First-principles data

B2NAs in P3m1
functional: rev-vdW-DF2
unit cell volume: 145.3 Å³
number of formula units Z: 3

triclinic Nb12SnGe3 in P-1
functional: r²SCAN
unit cell volume: 576.0 Å³
number of formula units Z: 2

Zr4NbN5 in R-3m
functional: r²SCAN
unit cell volume (hexagonal axes): 353.5 Å³
number of atoms in the cell: 30

tetragonal Ba2SeTe in P4/mmm
functional: HSE06
unit cell volume (4 atoms): 160.8 Å³

hexagonal Sc2Se in P63/mmc
functional: r2SCAN+rVV10
unit cell volume (6 atoms): 136.5 Å³

rhombohedral Ba2NAt in R-3m
functional: r2SCAN+rVV10
unit cell volume (hexagonal axes, 12 atoms): 387.8 Å³

rhombohedral Mg2Cd3STe4 in R3m
functional: PBEsol
unit cell volume (hexagonal axes): 948.9 Å³
number of formula units Z: 3

triclinic KCdSbI5Br in P1
functional: optB88-vdW
unit cell volume (9 atoms): 375.8 Å³

tetragonal MgHf3N4 in I4/mmm
functional: r²SCAN
unit cell volume (Z = 2): 180.3 Å³

orthorhombic LaLuCr2CSi2 in Cmcm
functional: r²SCAN
unit cell volume: 474.5 Å³
number of atoms in the cell: 28

monoclinic Li2GaRhO4 in P2/m
functional: SevenNet-0 (machine-learned potential)
unit cell volume (Z = 1): 76.26 Å³

Li7Zr2N5 in R3m
functional: r²SCAN
unit cell volume (hexagonal axes, Z = 3): 404.5 Å³

cubic Y2PtAg in Fm-3m
functional: mBEEF
unit cell volume: 355.5 Å³
number of formula units Z: 4

monoclinic LiAlW2Si3N8 in Cm
functional: r²SCAN
unit cell volume (Z = 2): 314.1 Å³
volume per atom: 10.47 Å³

orthorhombic Fr2PdBr2Cl2 in Cmce
functional: r2SCAN+rVV10
unit cell volume (28 atoms): 979.2 Å³
volume per atom: 34.97 Å³

trigonal Ba2Cd(CN)6 in P-3m1
functional: r²SCAN
unit cell volume (Z = 1): 288.6 Å³

Mo2Sn3Pb in Fmm2
functional: BEEF-vdW
unit cell volume (Z = 4): 527.2 Å³

K2Li2CdF6 in C2/m
functional: r²SCAN
unit cell volume: 331.8 Å³
number of atoms in the cell: 22

AlBAsSb in R3m
functional: PET-MAD-S 1.6+D3(BJ) (machine-learned potential)
unit cell volume (hexagonal axes, 12 atoms): 244.9 Å³

Sr2PdPtP2 in Pc
functional: MACE-MPA-0 (machine-learned potential)
unit cell volume (Z = 2): 263.2 Å³
volume per atom: 21.94 Å³

cubic scandium trihydride in Fm-3m
functional: r²SCAN
unit cell volume: 107.0 Å³
number of formula units Z: 4

N in P42/mnm
functional: MACE-MPA-0+D3(BJ) (machine-learned potential)
remark: doubtful: it relaxed to a cell whose proportions differ from the given one's by over 8%
unit cell volume: 96.61 Å³
number of atoms in the cell: 4

hexagonal Mg14AgSb in P-6m2
functional: r²SCAN
unit cell volume: 348.2 Å³
number of atoms in the cell: 16
volume per atom: 21.76 Å³

tetragonal Cu2HgAlS4 in I-42m
functional: r2SCAN+rVV10
unit cell volume: 312.6 Å³
number of formula units Z: 2